Computed values

Cr3Si [Pm-3n] / DFT-PBE / net spin moment 0.00 μB per atom
magnesite (MgCO3) [R-3c], at 3 GPa / PET-MAD-S 1.6 (machine-learned potential) / average κL at 300 K 19.92 W/(m·K) / κ_lat ⊥ c at 300 K 19.49 W/(m·K) / lattice thermal conductivity κL along c at 300 K 20.78 W/(m·K) / directionally averaged lattice thermal conductivity at 300 K without isotope scattering 20.40 W/(m·K); vs experimental value: MgCO3 (magnesite, R-3c) at ambient pressure: thermal conductivity 5.83 W/(m K), thermal conductivity 5.83 W/(m K) (polycrystal, 298 K, average over crystal orientations)
Ni3BaP [I4mm] / r²SCAN+rVV10 (remark: the magnetic order is undecided) / largest atomic magnetic moment 0.22 μB / spontaneous magnetization 0.07 T / unsigned degree of spin polarisation at EF 11 % / ferromagnetic stabilization energy relative to the lowest competing magnetic order 2 meV per magnetic atom
Zn2HgS2Te [P3m1] / Stillinger-Weber (force field) (remark: without LO-TO splitting) / maximum zone-center phonon frequency (no LO-TO splitting) 416 1/cm